Formula	Symmetry	Method	Result
Al₃InBN₅	R3m	HSE06	cell volume V (hexagonal axes) 313.0 Å³; number of formula units Z 3
AlN	F-43m	RPBE	cell volume V 86.10 Å³; number of formula units Z 4